First-principles data

Within DFT-PBEsol, BGaP2 in P-4m2, no. 115 is found to have a unit cell volume of 61.87 Å³ and a number of atoms in the cell of 4.
Within mBEEF, GaIrSc in P-6m2, no. 187 is found to have a unit cell volume (3 atoms) of 49.46 Å³.
Within DFT-r2SCAN, Mn9Nb4Sn5TaZr in I-4, no. 82 is found to have a volume of the conventional unit cell of 681.2 Å³ and a number of formula units Z of 2.
Within DFT-r2SCAN, Cs2NaBiCl6 (cesium sodium bismuth chloride) in Fm-3m, no. 225 is found to have a unit cell volume (40 atoms) of 1293 Å³.
Within DFT-HSE06, GaIn3O6 in R3, no. 146 is found to have a unit-cell volume (hexagonal axes) of 355.2 Å³ and a number of atoms in the cell of 30.
Within DFT-PBEsol, AgCaCsH4 in I4mm, no. 107 is found to have a cell volume of 265.5 Å³ and a number of formula units Z of 2.
Within r2SCAN-L, cadmium germanium phosphide chalcopyrite is found to have a volume of the conventional unit cell (Z = 4) of 363.2 Å³.
CoRh in P4/mmm, no. 123 was studied in DFT-PBEsol, where its unit cell volume (Z = 1) equals 24.00 Å³.
Within DFT-HSE06, Ag3BiSe4 in P-43m, no. 215 is found to have a unit-cell volume of 228.7 Å³ and a number of atoms in the cell of 8.
Ag4CuZn4 in I4/mmm, no. 139 was studied in MACE-MPA-0 (machine-learned potential), where its volume of the unit cell (Z = 2) equals 281.8 Å³.
Within r2SCAN+rVV10, MnV2Te6 in C2/m is found to have a unit cell volume (Z = 2) of 470.7 Å³.
AsGaIn5NP4 in R3, no. 146 was studied in DFT-HSE06, where its unit cell volume (hexagonal axes) equals 833.5 Å³ and its number of atoms in the cell equals 36.
Br2ClCsLi2 in Cmcm, no. 63 was studied in r2SCAN+rVV10, where its volume of the conventional unit cell (Z = 4) equals 683.0 Å³ and its volume per atom equals 28.46 Å³.
SrBr2 (strontium bromide) in P6_3/mmc, no. 194 was studied in AM05, where its unit cell volume (Z = 2) equals 171.9 Å³.
O4Rb2SiZn in I-4, no. 82 was studied in r2SCANh, where its unit-cell volume (Z = 2) equals 247.2 Å³ and its volume per atom equals 15.45 Å³.
Within DFT-PBEsol, PbHg2ZnS4 in R3m is found to have a volume of the conventional unit cell (hexagonal axes) of 613.5 Å³, a number of formula units Z of 3 and a volume per atom of 25.56 Å³.
Within DFT-PBE, BaO5Y2Zn in Pnma, no. 62 is found to have a conventional cell volume of 509.0 Å³ and a number of formula units Z of 4.
FeSb2 (iron diantimonide) in Pnnm, no. 58 was studied in DFT-r2SCAN, where its unit cell volume equals 126.6 Å³, its number of atoms in the cell equals 6 and its volume per atom equals 21.10 Å³.
S4Se2TaV2 in P3m1, no. 156 was studied in rev-vdW-DF2, where its conventional cell volume equals 173.1 Å³ and its number of atoms in the cell equals 9.
AsGeNaRh2 in I4mm, no. 107 was studied in DFT-r2SCAN, where its volume of the unit cell (10 atoms) equals 176.5 Å³.
Ru2HfAl in Fm-3m was studied in DFT-r2SCAN, where its unit cell volume equals 241.8 Å³ and its number of atoms in the cell equals 16.
Within AM05, AuBiIn in P6_3mc, no. 186 is found to have a volume of the unit cell (6 atoms) of 156.5 Å³ and a volume per atom of 26.08 Å³.
Cu4S6SiSn in Cm, no. 8 was studied in DFT-PBEsol, where its unit cell volume (24 atoms) equals 439.0 Å³.
Within rev-vdW-DF2, PbZnSe2 in P-6m2 is found to have a volume of the unit cell of 248.8 Å³ and a number of formula units Z of 2.